AgPtF₆ (P1̄, triclinic) was studied in r²SCAN, where its E_hull equals 0.0 meV per atom, its E_coh per atom equals 3.20 eV atom⁻¹, its mass density equals 6.36 g cm⁻³ and its ΔH_f (incl. SOC) equals -1.495 eV atom⁻¹.

Within r2SCAN+U, KNi₃AlSi₃O₁₀(OH)₂ (P1, triclinic) is found to have an E_hull of 0.0 meV per atom and a mass density of 3.48 g cm⁻³.